Within r²SCAN, ReP2O7 [P21] is found to have a conduction-band effective mass of 5.50 m_e.

Within r²SCAN, ZrPtSb [Pnma] is found to have a Zr 4d orbital occupancy per atom of 3.1, an occupied Zr 4d band center relative to the Fermi level of -2.50 eV, a Pt 5d orbital occupancy per atom of 9.0, an occupied Pt 5d band center relative to the Fermi level of -4.15 eV, a Sb 5s orbital occupancy per atom of 1.5 and an occupied Sb 5s band center relative to the Fermi level of -10.71 eV.

Within r²SCAN, the (40-41) surface of PKU-5 (Al4B6O15) (remark: may be polar) is found to have a surface energy σ of 1.41 J m-2.

The (1 0 1) face of BaGeB2O6 [I4/m] was studied in r²SCAN+rVV10 (remark: the crystal distorts in a learned potential), where its depth of the conduction band minimum below the vacuum level in semilocal DFT equals 2.37 eV and its surface ionization energy (IE) calculated with a semilocal XC functional equals 7.24 eV.

Within PBEsol+D3, C6H14N2Te10 [P-1] (uniaxially strained by -0.8% along [100]) is found to have a computed energy band gap of 0.67 eV.

Within r²SCAN, Sc2AuGe [P21/m] is found to have a rigidity modulus of 46.6 GPa, an E-modulus of 121 GPa, a Poisson coefficient of 0.30, a ρ_calc of 7.48 g/cm³, a bulk modulus of 99.0 GPa and a universal elastic anisotropy (AU) of 1.2.

BeHgZn2Te4 [I-4] was studied in r²SCAN, where its cell parameter a equals 6.108 Å and its cell parameter along the c axis equals 12.21 Å.

Sr3BiAs [Pmmn] was studied in r²SCAN+rVV10, where its E above hull equals 0.0 meV atom⁻¹, its E_coh equals 3.53 eV atom⁻¹, its ρ_calc equals 5.06 g/cm³ and its formation enthalpy with spin-orbit coupling equals -1.229 eV atom⁻¹.

Within GW (G0W0 from r²SCAN), MgZn4SSe4 [R3m] (-1.5% biaxial strain in the (10-10) plane) is found to have a computed lowest direct band-gap energy E_dir of 2.869 eV.

A configurationally random alloy of Hf0.875Zr0.125SiO4 [I41/amd] was studied in r²SCAN, where its heat of formation equals -3.45 eV atom⁻¹.

ZrFeSn2 [Cmmm] was studied in r²SCAN, where its heat of formation equals -0.18 eV atom⁻¹.

Within HSE06+BSE, BSeCl [Amm2] (-1% uniaxial strain along [010]) is found to have a lowest direct exciton binding energy of 0.974 eV and a lowest bright exciton energy of 1.923 eV.